r2SCAN predicts that orthorhombic InAu₂Mg₃ [Pmc2₁] has a resistivity–mean free path product along the worst axis of 16.8 ×10⁻¹⁶ Ω m².
r2SCAN predicts that tetragonal Pd₅MgS [P4/mmm] has an incompressibility of 149 GPa.